Gd2La2O3N (space group Pm) was studied in DFT-PBEsol (remark: doubtful: the cell and its end members may not have kept one structure), where its energy of mixing from GdLaO2 and GdLaN2 in the R-3m structure equals -57.09 meV/atom.